r²SCAN + spin-orbit coupling gives electrons in Sr3CrN3 (space group P63/m) (remark: The undoped crystal's own electrons and holes change the coefficient by 10 μV/K or more up to 10²⁰ per cm³ at 300 K, up to 10²¹ at 600 K and up to 10²¹ at 900 K, and the second set's often at heavier doping and lower temperature too. Those values, of which some even have their sign reversed, hang on the overlap, and on giving electrons and holes the same relaxation time. r2SCAN can close a real gap. HSE06 gives these bands no gap) a highest power factor over relaxation time (300 K) of 0.090 ×10¹⁰ W/(m K² s), a highest power factor over relaxation time (600 K) of 0.15 ×10¹⁰ W/(m K² s) and a highest power factor over relaxation time (900 K) of 0.20 ×10¹⁰ W/(m K² s).
HSE06 + spin-orbit coupling predicts that electron transport in BeZnSn2As4 (space group I-42m) has a highest power factor over relaxation time (300 K) of 4.2 ×10¹⁰ W/(m K² s), a highest power factor over relaxation time (600 K) of 16 ×10¹⁰ W/(m K² s) and a highest power factor over relaxation time (900 K) of 32 ×10¹⁰ W/(m K² s).
r²SCAN + spin-orbit coupling predicts that p-type conduction in In2HfS3 (space group P21/m) (remark: The undoped crystal's own electrons and holes change the coefficient by 10 μV/K or more up to 10¹⁹ per cm³ at 300 K, up to 10²⁰ at 600 K and up to 10²⁰ at 900 K, and the second set's often at heavier doping and lower temperature too. Those values, of which some even have their sign reversed, hang on the gap, and on giving electrons and holes the same relaxation time. r2SCAN usually makes a gap too narrow. HSE06 gives these bands a gap of 0.11 eV) has a highest power factor over relaxation time (300 K) of 6.4 ×10¹⁰ W/(m K² s), a highest power factor over relaxation time (600 K) of 10 ×10¹⁰ W/(m K² s) and a highest power factor over relaxation time (900 K) of 12 ×10¹⁰ W/(m K² s).
r²SCAN + spin-orbit coupling predicts that electrons in AlSe (space group P63/mmc) has a highest power factor over relaxation time (with a coefficient of at least 100 microvolt per K, 300 K) of 14 ×10¹⁰ W/(m K² s).
r²SCAN + spin-orbit coupling gives holes in NaAsS2 (space group P21/c) a highest power factor over relaxation time (300 K) of 10 ×10¹⁰ W/(m K² s), a highest power factor over relaxation time (600 K) of 19 ×10¹⁰ W/(m K² s) and a highest power factor over relaxation time (900 K) of 22 ×10¹⁰ W/(m K² s).
r²SCAN + spin-orbit coupling gives electron transport in ThTa2O7 (space group C2/m) a highest power factor over relaxation time (300 K) of 9.0 ×10¹⁰ W/(m K² s), a highest power factor over relaxation time (600 K) of 18 ×10¹⁰ W/(m K² s) and a highest power factor over relaxation time (900 K) of 25 ×10¹⁰ W/(m K² s).
r²SCAN + spin-orbit coupling predicts that p-type conduction in CaAg2V4O12 (space group P4/nbm) (remark: The holes are so heavy that they may hop rather than move in bands, which the calculation assumes) has a highest power factor over relaxation time (300 K) of 4.5 ×10¹⁰ W/(m K² s).
HSE06 + spin-orbit coupling predicts that holes in CuAu-ordered CuInTe2 (space group P-4m2) has a highest power factor over relaxation time (300 K) of 5.1 ×10¹⁰ W/(m K² s), a highest power factor over relaxation time (600 K) of 16 ×10¹⁰ W/(m K² s) and a highest power factor over relaxation time (900 K) of 32 ×10¹⁰ W/(m K² s).
HSE06 + spin-orbit coupling predicts that p-type conduction in perovskite CaZrS3 has a highest power factor over relaxation time (300 K) of 8.9 ×10¹⁰ W/(m K² s), a highest power factor over relaxation time (600 K) of 23 ×10¹⁰ W/(m K² s) and a highest power factor over relaxation time (900 K) of 36 ×10¹⁰ W/(m K² s).
r²SCAN + spin-orbit coupling predicts that p-type conduction in rhombohedral double perovskite Ba2BiTaO6 has a highest power factor over relaxation time (300 K) of 10 ×10¹⁰ W/(m K² s), a highest power factor over relaxation time (600 K) of 30 ×10¹⁰ W/(m K² s) and a highest power factor over relaxation time (900 K) of 53 ×10¹⁰ W/(m K² s).
r²SCAN + spin-orbit coupling predicts that p-type conduction in SnS (space group Cmc21) has a highest power factor over relaxation time (with a coefficient of at least 100 microvolt per K, 300 K) of 6.2 ×10¹⁰ W/(m K² s) and a highest power factor over relaxation time (with a coefficient of at least 100 microvolt per K, 600 K) of 37 ×10¹⁰ W/(m K² s).
r²SCAN + spin-orbit coupling gives electron transport in Ag2Te (space group P212121) (remark: The undoped crystal's own electrons and holes change the coefficient by 10 μV/K or more up to 10¹⁹ per cm³ at 300 K, up to 10¹⁹ at 600 K and up to 10²⁰ at 900 K, and the second set's often at heavier doping and lower temperature too. Those values, of which some even have their sign reversed, hang on the overlap, and on giving electrons and holes the same relaxation time. r2SCAN can close a real gap. HSE06 gives these bands no gap) a highest power factor over relaxation time (300 K) of 3.9 ×10¹⁰ W/(m K² s), a highest power factor over relaxation time (600 K) of 18 ×10¹⁰ W/(m K² s) and a highest power factor over relaxation time (900 K) of 34 ×10¹⁰ W/(m K² s).
HSE06 + spin-orbit coupling predicts that electrons in HgCdTe2 (space group P3m1) has a highest power factor over relaxation time (300 K) of 0.74 ×10¹⁰ W/(m K² s), a highest power factor over relaxation time (600 K) of 2.0 ×10¹⁰ W/(m K² s) and a highest power factor over relaxation time (900 K) of 3.9 ×10¹⁰ W/(m K² s).
HSE06 + spin-orbit coupling gives electron transport in Sr2PdF6 (space group Cmce) (remark: The electrons are so heavy that they may hop rather than move in bands, which the calculation assumes) a highest power factor over relaxation time (300 K) of 3.3 ×10¹⁰ W/(m K² s), a highest power factor over relaxation time (600 K) of 1.9 ×10¹⁰ W/(m K² s) and a highest power factor over relaxation time (900 K) of 1.3 ×10¹⁰ W/(m K² s).
r²SCAN + spin-orbit coupling gives electrons in MgGa2Se2S2 (space group R-3m) a highest power factor over relaxation time (300 K) of 8.4 ×10¹⁰ W/(m K² s), a highest power factor over relaxation time (600 K) of 26 ×10¹⁰ W/(m K² s) and a highest power factor over relaxation time (900 K) of 48 ×10¹⁰ W/(m K² s).
HSE06 + spin-orbit coupling gives holes in BaGa(BO3)F2 (space group P63/m) a highest power factor over relaxation time (300 K) of 23 ×10¹⁰ W/(m K² s), a highest power factor over relaxation time (600 K) of 30 ×10¹⁰ W/(m K² s) and a highest power factor over relaxation time (900 K) of 30 ×10¹⁰ W/(m K² s).